Calculated properties

compound & functional & remark & result \\
\hline
amorphous Al44Zr34Hf22 oxide & r2SCAN with HSE06's shift & a learned potential made the glass & calculated optical gap E$_{opt}$ from Tauc extrapolation 5.364 eV; refractive index at 633 nm 1.983 \\
Si$_{0.92}$B$_{0.08}$O$_{0.15}$N$_{1.21}$ glass & r2SCAN with HSE06's shift & a learned potential made the glass & calculated optical gap E$_{opt}$ from Tauc extrapolation 4.521 eV; refractive index at 633 nm 1.992 \\
HfO$_{2}$-La$_{2}$O$_{3}$-Al$_{2}$O$_{3}$-Lu$_{2}$O$_{3}$ glass (molar ratio 69.3:17:9.2:4.6) & r2SCAN with HSE06's shift & a learned potential made the glass & calculated optical gap E$_{opt}$ from Tauc extrapolation 5.599 eV; refractive index at 633 nm 2.016 \\
Nb$_{2}$O$_{5}$-La$_{2}$O$_{3}$-Ta$_{2}$O$_{5}$-SiO$_{2}$ glass (11.3 mol% SiO$_{2}$, 7.5 mol% La$_{2}$O$_{3}$ and 7.5 mol% Ta$_{2}$O$_{5}$, balance Nb$_{2}$O$_{5}$) & r2SCAN with HSE06's shift & a learned potential made the glass & calculated optical gap E$_{opt}$ from Tauc extrapolation 4.219 eV; refractive index at 633 nm 2.109 \\
Al$_{2}$O$_{3}$-Y$_{2}$O$_{3}$ glass (47 mol% Y$_{2}$O$_{3}$, balance Al$_{2}$O$_{3}$) & r2SCAN with HSE06's shift & a learned potential made the glass & calculated optical gap E$_{opt}$ from Tauc extrapolation 5.664 eV; refractive index at 633 nm 1.834 \\
HfO$_{2}$-SiO$_{2}$-La$_{2}$O$_{3}$ glass (molar ratio 58.4:29.2:12.4) & r2SCAN with HSE06's shift & a learned potential made the glass & calculated optical gap E$_{opt}$ from Tauc extrapolation 5.790 eV; refractive index at 633 nm 1.935 \\
Al$_{2}$O$_{3}$-HfO$_{2}$-SrO-Nb$_{2}$O$_{5}$ glass (molar ratio 22.8:39.2:34.2:3.8) & r2SCAN with HSE06's shift & a learned potential made the glass & calculated optical gap E$_{opt}$ from Tauc extrapolation 5.08 eV; refractive index at 633 nm 1.843 \\
SiO$_{2}$-CaO glass (molar ratio 67:33) & r2SCAN with HSE06's shift & a learned potential made the glass & calculated optical gap E$_{opt}$ from Tauc extrapolation 6.443 eV; refractive index at 633 nm 1.582 \\
Te$_{64}$Ge$_{22}$Ga$_{14}$ glass & r2SCAN with HSE06's shift & a learned potential made the glass; this method failed a lab check: Tauc gap, between like materials & calculated optical gap E$_{opt}$ from Tauc extrapolation 0.650 eV \\
Te$_{53}$Sb$_{33}$In$_{14}$ glass & r2SCAN with HSE06's shift & a learned potential made the glass; this method failed a lab check: Tauc gap, between like materials & calculated optical gap E$_{opt}$ from Tauc extrapolation 0.608 eV \\
amorphous Si79Al11Mg10 oxide & r2SCAN with HSE06's shift & a learned potential made the glass & calculated optical gap E$_{opt}$ from Tauc extrapolation 6.949 eV; refractive index at 633 nm 1.502 \\
HfO$_{2}$-SiO$_{2}$-Al$_{2}$O$_{3}$ glass (molar ratio 54.3:39.4:6.4) & r2SCAN with HSE06's shift & a learned potential made the glass & calculated optical gap E$_{opt}$ from Tauc extrapolation 5.979 eV; refractive index at 633 nm 1.829 \\
Al$_{2}$O$_{3}$-HfO$_{2}$ glass (molar ratio 39.9:60.1) & r2SCAN with HSE06's shift & a learned potential made the glass & calculated optical gap E$_{opt}$ from Tauc extrapolation 5.769 eV; refractive index at 633 nm 1.894 \\
B$_{0.69}$Al$_{0.26}$Si$_{0.05}$O$_{1.15}$N$_{0.25}$ glass & r2SCAN with HSE06's shift & a learned potential made the glass & calculated optical gap E$_{opt}$ from Tauc extrapolation 5.936 eV; refractive index at 633 nm 1.580 \\
Al$_{0.49}$Y$_{0.26}$Si$_{0.25}$O$_{1.26}$N$_{0.24}$ glass & r2SCAN with HSE06's shift & a learned potential made the glass & calculated optical gap E$_{opt}$ from Tauc extrapolation 5.25 eV; refractive index at 633 nm 1.805 \\
S$_{45}$Sb$_{20}$Ge$_{19}$Te$_{16}$ glass & r2SCAN with HSE06's shift & a learned potential made the glass; this method failed a lab check: Tauc gap, between like materials & calculated optical gap E$_{opt}$ from Tauc extrapolation 1.403 eV \\
Si$_{0.63}$Al$_{0.37}$O$_{1.1}$N$_{0.47}$ glass & r2SCAN with HSE06's shift & a learned potential made the glass & calculated optical gap E$_{opt}$ from Tauc extrapolation 5.525 eV; refractive index at 633 nm 1.707 \\
SiO$_{2}$-P$_{2}$O$_{5}$-B$_{2}$O$_{3}$-Al$_{2}$O$_{3}$ glass (molar ratio 85.1:6.3:4.6:4) & r2SCAN with HSE06's shift & a learned potential made the glass & calculated optical gap E$_{opt}$ from Tauc extrapolation 7.692 eV; refractive index at 633 nm 1.472 \\
Ta$_{2}$O$_{5}$-TiO$_{2}$-SiO$_{2}$ glass (molar ratio 37:49.3:13.7) & r2SCAN with HSE06's shift & a learned potential made the glass & calculated optical gap E$_{opt}$ from Tauc extrapolation 4.27 eV; refractive index at 633 nm 2.158 \\
Si$_{0.78}$B$_{0.12}$Al$_{0.1}$O$_{1.47}$N$_{0.28}$ glass & r2SCAN with HSE06's shift & a learned potential made the glass & calculated optical gap E$_{opt}$ from Tauc extrapolation 6.213 eV; refractive index at 633 nm 1.546 \\